DFT results

Formula, Method, Remark, Bulk-crystal DC dielectric constant of the film material in the thickness direction, "Bulk ε∞,zz of the film material (z along the film normal)"
R-3c Al2O3(01-12) on Fm-3m TaC(100), r²SCAN+rVV10, this method missed its lab check, 9.78, 3.11